DFT results

| Crystal | Symmetry | Functional | Magnetic moment per formula unit [μB] |
|---|---|---|---|
| Sc6Co2Si | Immm, no. 71 | DFT-r2SCAN | 0.00 |